DFT results

Q: What does r2SCAN+SOC give for Ni8PdSc3 (#160)?
A: The spin magnetisation is 0.13 T.